With DFT-PBEsol, we obtain for stishovite (SiO₂) [P4₂/mnm, no. 136] an average linear CTE at 300 K of 4.313 ×10⁻⁶ K⁻¹, a mode-averaged Grüneisen parameter at T = 300 K of 1.242, a constant-pressure heat capacity at 300 K of 42.51 J/(mol K) and an absolute entropy at 298.15 K of 24.939 J/(mol K). Experiment gives SiO2 (P42/mnm) a linear thermal expansion coefficient of 8 10⁻⁶/K (stishovite, along a, 291 to 773 K), a Grüneisen parameter of 1.2 (stishovite), a heat capacity of 42.99 J/(mol K) (stishovite, 298 K) and a standard entropy of 6.13 cal/(mol K) (stishovite, 298 K).